[r2SCAN+rVV10] amorphous 58ZnO-14.8Ga2O3-23.7ZrO2-3.6In2O3 (mol%) (remark: a learned potential made the glass): vibrational entropy at 300 K = 2.60 k_B per atom, zero-point energy = 63.4 meV atom⁻¹
[r2SCAN+rVV10] amorphous Sb27Ga17Te50Se6 (remark: a learned potential made the glass): vibrational entropy at 300 K = 5.65 k_B per atom, zero-point energy = 19.9 meV atom⁻¹
[r2SCAN+rVV10] amorphous Ta72Hf15Zr13 oxide (remark: a learned potential made the glass): vibrational entropy at 300 K = 2.43 k_B per atom, zero-point energy = 70.9 meV atom⁻¹
[r2SCAN+rVV10] amorphous Sb37Te55Se8 (remark: a learned potential made the glass): vibrational entropy at 300 K = 6.03 k_B per atom, zero-point energy = 17.1 meV atom⁻¹